Computed values

| Crystal | Space group | Method | Remark | Mean electron effective mass [electron masses] |
|---|---|---|---|---|
| monoclinic C6H3Cl3 | #15 | rVV10 | doubtful | 1.13 |
| rhombohedral Ag4PbP10 | #160 | DFT (r2SCAN) | - | 0.25 |